According to HSE, Hf3InN (Pm-3m) (on the lattice of Ti3InN) has a computed band gap of 0.00 eV.

According to HSE, inverse trirutile Mn2TeO6 (P4_2/mnm) has a computed band gap of 2.51 eV.

According to HSE, ordered Mg0.25Cd0.75Te (I-42m) has a computed band gap of 1.94 eV.

According to rev-vdW-DF2, Ti4NiAg (P4/mmm) (-1% biaxial strain in the (110) plane) has a computed band gap of 0.00 eV.